DFT results

HSE06 gives a (103)-oriented surface of AgCuGeHgS$_{4}$ (No. 82) (outermost layer Ag, subsurface S, from the bulk band edges) a surface electron affinity of 5.0 eV.

HSE06 predicts that a (100)-oriented surface of calcium hafnium oxide Ca$_{2}$Hf$_{3}$O$_{8}$ (No. 12) (outermost layer Ca, subsurface 4 O, from the bulk band edges) has a surface electron affinity of -0.6 eV.

HSE12s predicts that a (100)-oriented surface of α-O$_{4}$Sr$_{2}$V (No. 139) (3.8 Å slab) (remark: doubtful) has a surface electron affinity of 1.3 eV.

HSE06 gives the (010) surface of Li5TaO5 (C2/m) (ending in Li5TaO5 over Li5TaO5, from the bulk band edges) a surface electron affinity of 1.1 eV.

In experiments on ZrO2 (phase not stated), the surface electron affinity is 2.5 eV. HSE06 gives a (100)-oriented surface of zirconium oxide ZrO$_{2}$ (No. 137) (outermost layer ZrO$_{2}$, subsurface ZrO$_{2}$, from the bulk band edges) a surface electron affinity of 0.9 eV.

HSE06 predicts that the (101) surface of CuAlTe2 (I-42d) (ending in Cu over Te, from the bulk band edges) has a surface electron affinity of 3.1 eV.

r2SCAN predicts that a (10$\bar{1}$0)-oriented surface of cesium calcium cadmium iodide Cs$_{2}$CaCdI$_{6}$ (No. 164) (7.1 Å slab) has a surface electron affinity of 2.6 eV.

HSE06 predicts that a (101)-oriented surface of chalcopyrite P$_{2}$SiZn (outermost layer a half-occupied layer of P, subsurface Zn, from the bulk band edges) has a surface electron affinity of 3.4 eV.

In experiments on CuGaSe2 (I-42d), the surface electron affinity is 4 eV. r2SCAN predicts that a (110)-oriented surface of chalcopyrite CuGaSe$_{2}$ (outermost layer CuGaSe$_{2}$, subsurface CuGaSe$_{2}$, from the bulk band edges) has a surface electron affinity of 4.5 eV.

r2SCAN predicts that the (11-20) surface of Co2Sn3Te3 (R-3) (ending in Te over Sn3Te2, from the bulk band edges) has a surface electron affinity of 4.0 eV.

r2SCAN gives a (001)-oriented surface of B$_{4}$Dy$_{4}$F$_{2}$O$_{11}$ (No. 15) (outermost layer B, subsurface O and O, from the bulk band edges) (remark: 4f levels left out) a surface electron affinity of 1.0 eV.

r2SCAN+D3(BJ)-ATM gives a (010)-oriented surface of yttrium aluminum oxide YAlO$_{3}$ (No. 26) (11.3 Å slab) a surface electron affinity of 2.1 eV.

PBEsol+D3(BJ) predicts that a (010)-oriented surface of BeSeTe$_{3}$Zn$_{3}$ (No. 8) (6.2 Å slab) has a surface electron affinity of 3.4 eV.

r2SCAN predicts that KAuCl4 (001) (P2_1/c, no. 14) (film thickness 12.0 Å) has a surface electron affinity of 5.0 eV.

r2SCAN+rVV10 gives a (210)-oriented surface of barium hafnium arsenide Ba$_{4}$HfAs$_{4}$ (No. 137) (outermost layer Ba (out of BaAs), subsurface As (out of BaAs), Ba (out of BaAs), As (out of BaAs), Ba (out of BaAs), Hf, As (out of BaAs) and BaAs, from the bulk band edges) a surface electron affinity of 2.0 eV.

HSE06 predicts that the (10-14) surface of RbTbS2 (R-3m) (ending in S over RbTb, from the bulk band edges) (remark: 4f levels left out) has a surface electron affinity of 2.0 eV.

HSE06 gives a (11$\bar{2}$0)-oriented surface of CHf$_{2}$N$_{4}$ (No. 164) (3.5 Å slab) a surface electron affinity of 2.8 eV.

HSE06 gives a (010)-oriented surface of Ba$_{2}$Ge$_{2}$Te$_{5}$ (No. 33) (outermost layer Te, subsurface GeTe, Te and Te, from the bulk band edges) a surface electron affinity of 4.2 eV.

HSE06 predicts that a (001)-oriented surface of OS$_{2}$Sm$_{2}$ (No. 14) (outermost layer S, subsurface S and O, from the bulk band edges) (remark: 4f levels left out) has a surface electron affinity of 3.3 eV.

HSE06 gives a (110)-oriented surface of gadolinium yttrium oxide Gd$_{3}$Y$_{13}$O$_{24}$ (No. 5) (outermost layer O, subsurface GdO, from the bulk band edges) a surface electron affinity of 0.4 eV.

r2SCAN+U gives a (11$\bar{2}$0)-oriented surface of B$_{6}$FeO$_{18}$Sr$_{6}$Y (No. 148) (outermost layer SrO, subsurface Sr, from the bulk band edges) a surface electron affinity of 1.4 eV.

r2SCAN gives the (100) surface of Ba2ZnGe2O7 (P-421m) (ending in O over Ba, from the bulk band edges) a surface electron affinity of 2.9 eV.

HSE06 gives a (91$\bar{1}$)-oriented surface of potassium chromium sulfide KCr$_{5}$S$_{8}$ (No. 12) (outermost layer KCr$_{5}$S$_{8}$, subsurface KCr$_{5}$S$_{8}$, from the bulk band edges) a surface electron affinity of 3.7 eV.

HSE06 gives a (010)-oriented surface of thallium cadmium bromide TlCdBr$_{3}$ (No. 62) (4.1 Å slab) a surface electron affinity of 2.6 eV.